Simulation summary

AcOBr [P4/nmm] by optB86b-vdW -> net magnetization 0.00 Bohr magnetons per atom
Cu3Ru4O12 [Im-3, No. 204] by r2SCAN -> net magnetization 0.37 Bohr magnetons per atom